DFT results

r2SCAN+SOC predicts that Cu2Ag [P4/nmm, No. 129] has a cell volume V of 84.10 Å³, a number of formula units Z of 2 and a volume per atom of 14.02 Å³.
LDA gives Nb3WS8 [R-3m, No. 166] a cell volume V (hexagonal axes) of 648.9 Å³ and a number of atoms in the cell of 36.
optPBE-vdW gives CuAsSe [P-3m1, No. 164] a cell volume V of 136.5 Å³ and a number of atoms in the cell of 6.
r2SCAN gives PuRhB4 [Cmmm, No. 65] a cell volume V of 247.2 Å³, a number of atoms in the cell of 24 and a volume per atom of 10.30 Å³.